Computed values

Crystal	Symmetry	Theory	Maximum phonon energy [meV]
Ni6BP2	P-62m	r2SCAN	73